With r2SCAN+rVV10, we obtain for Ba3Ag2C6S4 [R32] a magnetic moment per atom of 0.00 μB/atom.